First-principles data

As14Te54S32 glass
functional: r2SCAN+rVV10
remark: a learned potential made the glass
density ρ: 4.747 g/cc
Young's modulus E: 18.985 GPa
CN_avg: 2.283
average distance between bonded atoms: 2.569 angstrom
energy of formation: 0.074 eV atom⁻¹

monoclinic Ca2IrGe2 (No. 12)
functional: r²SCAN
density ρ: 6.47 g/cc
energy relative to competing phases: -1 meV atom⁻¹
E_coh: 4.57 eV atom⁻¹
total density of states (TDOS) at EF: 0.35 per eV per atom